Computed values

PBEsol predicts that WMo4Te4Se6 [Cm] has a magnetic moment of 0.00 μB per formula unit.
r2SCAN predicts that C49 zirconium disilicide has a magnetic moment of 0.00 μB/formula unit.
r2SCAN gives Rb₃Bi₇O₉Se₃ [P6₃] a total spin moment of 0.00 μB/formula unit.
optB86b-vdW gives In₅O₅(OH)Cl₄ [P2₁/m] a net magnetic moment of 0.00 μB/formula unit.